Within LDA, In3Ga2AlAsN5 (P3m1) (remark: doubtful: it includes the strain energy of another functional's geometry) is found to have a formation energy referenced to the P3m1 phases of In₃Ga₂AlAs₆ and In₃Ga₂AlN₆ of 150.9 meV per atom.